Calculated properties

Ta6W5Al in Immm was studied in r2SCAN meta-GGA, where its electric field gradient V_zz at Al equals 0.23 ×10²¹ V/m², its η of the EFG at Al equals 0.75, its size of the Al NMR quadrupolar coupling C_Q equals 0.830 MHz and its highest Al NQR frequency equals 0.229 MHz.